Calculated properties

O$_{2}$S$_{3}$Sb$_{2}$Sr$_{2}$ (C2/m, No. 12); DFT-r2SCAN; elastic tensor component C$_{11}$: 74.7 GPa; elastic tensor component C$_{12}$: 34.2 GPa; elastic tensor component C$_{13}$: 29.4 GPa; elastic tensor component C$_{22}$: 113 GPa; elastic tensor component C$_{23}$: 23.3 GPa; elastic tensor component C$_{33}$: 88.1 GPa
largely disordered Hf$_{3}$Ca gate electrode on HfO$_{2}$, with 4.5 O/nm² at the interface; DFT-r2SCAN (remark: a learned potential made the glass; this method failed its lab check); gate electrode EWF: 3.410 eV
zincblende CuI; rSCAN; theoretical E$_{g}$: 1.67 eV; vs experiment: band gap = 3.1 eV (γ, direct)
HfZr2C2 (C2/c); DFT-r2SCAN; total magnetic moment per atom: 0.00 Bohr magnetons per atom